Task: estimate the r2SCAN+rVV10 with HSE06 band edges result for I4/mcm Zr2Ni(211) on P42/mnm ZnSb2O6(100) (remark: this method failed a lab check: a barrier's change between two metals on one substrate).
Answer: Schottky barrier height for electrons -0.45 eV and Schottky barrier height for holes 3.26 eV

Q: What does HSE06 + spin-orbit coupling give for holes in Ba3AlSb3 (space group Cmce)?
A: The Seebeck coefficient at 600 K and a carrier concentration of 1e+18 cm⁻³ is 597 μV K⁻¹, the Seebeck coefficient at 600 K and a carrier concentration of 1e+19 cm⁻³ is 402 μV K⁻¹, the Seebeck coefficient at 600 K and a carrier concentration of 1e+20 cm⁻³ is 219 μV K⁻¹ and the Seebeck coefficient at 600 K and a carrier concentration of 1e+21 cm⁻³ is 68 μV K⁻¹.

Task: estimate the r²SCAN result for CaLa3N4 (space group Pm-3m).
Answer: magnetic ordering temperature in the mean-field approximation 218 K and asymptotic Curie temperature 218 K

Task: estimate the r²SCAN result for NbFeCoIn (space group #216).
Answer: density of states at the Fermi level 0.42 per eV per atom

Task: estimate the r2SCAN+rVV10 result for Pna21 MgGeN2(010) on Cm AlGa3N4(010) [wurtzite (11-20)].
Answer: work per unit area to separate the interface into two free surfaces 4.23 J m-2, shortest distance across the interface 1.89 Å and interfacial dipole -0.65 eV

Task: estimate the r2SCAN+rVV10 result for glassy niobium gallium oxide (Ga/(Nb+Ga) = 0.45) (remark: a learned potential made the glass).
Answer: volumetric mass density 4.29 g/cc

Q: What does r²SCAN give for BaGeTeO6 (space group P312)?
A: The maximum thickness-shear electromechanical coupling coefficient k² is 0.2 %, the largest effective e_31 of a substrate-clamped film is 0.16 C m⁻² and the highest figure of merit for piezoelectric energy harvesting is 0.27 GPa.

Q: What does DFT-LDA give for CsK2P (space group #225)?
A: The average electron effective mass is 0.36 m0.